First-principles data

We ran DFT-r2SCAN on rhombohedral Y8SiSe3S3 (space group R-3m) and found that its plasma energy ħω_p is 2.58 eV, its √⟨v_F²⟩ is 4.07 ×10⁵ m/s, its interconnect figure of merit ρλ is 32.7 ×10⁻¹⁶ Ω m², its lowest free-carrier plasma energy is 2.13 eV, its maximum plasma energy ħω_p is 2.78 eV and its ρ × λ (best axis) is 28.4 ×10⁻¹⁶ Ω m².